In₃Al₅O₁₂ (110) surface in No. 230, terminated by a half layer of Al over O by r²SCAN → occupied surface-state level above the bulk VBM 1.35 eV, mean tensile surface stress (τ_11 + τ_22)/2 -0.4 N/m
SrFe₃O(PO₄)₃ (100) surface in No. 11, terminated by O over 2 O by r2SCAN+U → occupied surface-state level above the bulk VBM 0.60 eV, mean tensile surface stress (τ_11 + τ_22)/2 0.1 N/m
C₂H₆N₄O₄PRb (110) surface in No. 43, terminated by H over O (out of O₂H₂), N, C (out of CH), H, H (out of CH), H, ON, OH₂ (out of O₂H₂), 2 N and O by r2SCAN+rVV10 → occupied surface-state level above the bulk VBM 0.38 eV, energy separation of unfilled surface states below the conduction-band bottom 0.30 eV, mean tensile surface stress (τ_11 + τ_22)/2 0.2 N/m